Computed values

r²SCAN predicts that IrNb3Pt2 (No. 123) has a unit cell volume (Z = 1) of 96.31 Å³.
HSE06 predicts that AgAlGeS4 (I-4) has a unit-cell volume of 314.2 Å³ and a number of formula units Z of 2.
MACE-MPA-0 (machine-learned potential) predicts that TaW7 (No. 229) has a cell volume (Z = 2) of 260.3 Å³.
r²SCAN+rVV10 gives AmIF (P4/nmm) a unit cell volume of 152.4 Å³ and a number of formula units Z of 2.
r²SCAN gives NaNpO8SW (No. 5) a conventional cell volume of 311.0 Å³, a number of formula units Z of 2 and a volume per atom of 12.96 Å³.
MACE-MPA-0 (machine-learned potential) gives HgMg2S2Se (No. 8) a unit cell volume of 309.2 Å³ and a number of atoms in the cell of 12.
HSE06 predicts that AlB2-type VB2 (P6/mmm) has a conventional cell volume of 22.85 Å³ and a number of formula units Z of 1.
WC predicts that MgSe2Zn (No. 123) has a cell volume (4 atoms) of 77.27 Å³ and a volume per atom of 19.32 Å³.
GGA-PBEsol gives Co3Mn2Pd (No. 38) (remark: doubtful) a cell volume V (Z = 2) of 131.8 Å³.
GGA-PBE predicts that MgAg4Ga4 (R3c) has a unit cell volume (hexagonal axes, Z = 6) of 994.7 Å³.
LDA gives MoN2W (No. 164) a unit-cell volume (16 atoms) of 156.9 Å³.
GGA-PBEsol gives KMnBr6 (R-3) a volume of the conventional unit cell (hexagonal axes, 24 atoms) of 741.1 Å³.